Simulation summary

Crystal  Symmetry  Functional  Result
CaFeRhP2  I-4m2  MACE-MPA-0 (machine-learned potential)  VRH shear modulus G 56.76 GPa; VRH-averaged elastic modulus E 134.5 GPa; c11 210.1 GPa; c12 49.89 GPa; c13 38.53 GPa; c33 66.51 GPa
tetragonal W4Ir5Zn  P4/mmm  DFT-r2SCAN  incompressibility 319 GPa